Computed values

We ran DFT (r2SCAN) on LiTiPtGa [P4/nmm] and found that its unit cell volume is 120.3 Å³ and its number of formula units Z is 2.

When Sb₄BNAs₄ [I4̄] is calculated with DFT (r2SCAN), the conventional cell volume (20 atoms) is 451.4 Å³.

When AgZnSe₂ [P4̄m2] is calculated with DFT (r2SCAN), the volume of the unit cell (16 atoms) is 386.4 Å³.

When BaMgPd [P4/nmm] is calculated with DFT-PBEsol, the cell volume (6 atoms) is 161.6 Å³ and the volume per atom is 26.93 Å³.